First-principles data

Within DFT-PBEsol, O7Sr2Ta2 (#36) (+1% equibiaxial strain in (001)) is found to have a calculated band gap of 2.83 eV. When unstrained O7Sr2Ta2 (Cmcm) is measured, the band gap is 4.5 eV.
Within optB88-vdW, C10H2I2O2S2 (#15) is found to have a calculated band gap of 0.66 eV.
The (110) surface plane of AlMn2Ta (#225) (top layer AlMn2Ta, then AlMn2Ta) was studied in DFT-r2SCAN, where its workfunction equals 4.52 eV.
Within r2SCAN+rVV10 with HSE06 band edges, ScAl3N4(010) [wurtzite (11-20)] with a BaAg5(0001) overlayer (remark: this method failed a lab check: a barrier's change between two metals on one substrate) is found to have an electron barrier height of 2.27 eV and a hole barrier height of 2.77 eV.
AlLaY4 (#123) was studied in DFT-r2SCAN, where its maximum ρλ over the transport axes equals 68.1 ×10⁻¹⁶ Ω m².
Cr4F11O (#1) was studied in r2SCAN+U, where its calculated band gap equals 1.07 eV.
Within DD-RSH-CAM, Cl replacing O in scheelite-type IO4Rb is found to have an ε(+/-) − Ev of 4.62 eV and an Ec − ε(+/-) of 3.15 eV.
Within r2SCAN+rVV10, CuPu2Se4Tl (#63) is found to have a Bader volume averaged over Tl sites of 29.8 Å3, a Bader volume averaged over Cu sites of 14.4 Å3, a Bader volume averaged over Pu sites of 21.4 Å3 and a Bader volume averaged over Se sites of 31.2 Å3.
L12 FePd3 (AFM stacking of FM (110) layers) was studied in MS1, where its atomic volume equals 14.1 Å^3/atom.
Within r2SCAN+U, CuZn(SO4)2 (P21/c) is found to have a convex hull distance ΔE_hull of 0.0 meV atom⁻¹ and a mass density of 3.87 g/cc.
Within DFT-r2SCAN, Pd3Pt2Cu6 (R-3m) is found to have a 400–700 nm absorption cross section per volume of a sphere in water in the small-particle limit of 19 μm²/μm³ and a 700–1350 nm absorption cross section per volume of a sphere in water in the small-particle limit of 3.6 μm²/μm³.
Ca2Ge3InIr4 (#115) was studied in AM05, where its DOS within ~0.2 eV of EF equals 0.437 states/eV per atom.
Within DFT-r2SCAN, Al2Dy3Ni6 (#229) is found to have an electron-phonon coupling strength of 0.33, a relative contribution of the three lowest phonon branches to λ of 6 %, a superconducting transition temperature neglecting 4f magnetic moments of 0.00 K, a Tc (anisotropic gap, no 4f moments) of 0.15 K, an electronic specific heat coefficient γ including electron-phonon enhancement of 19 mJ/(K² mol of formula units) and a total DOS at the Fermi level (both spins) of 0.54 per eV per atom.
Within DFT-r2SCAN, Sr3AlGe3 (C2/m) is found to have a real relative permittivity (n² − k²) at 633 nm of 10 and an imaginary part of the dielectric constant at a wavelength of 633 nm of 14.
AgIrMg2 (#225) was studied in DFT-r2SCAN, where its interband part of Im ε(ω) at a photon energy of 3 eV equals 9.8 and its interband part of Im ε(ω) at a photon energy of 5 eV equals 3.0.
Within DFT-r2SCAN, Mo2Si3Ti3 (#38) is found to have an atomic volume of 14.7 Å^3/atom.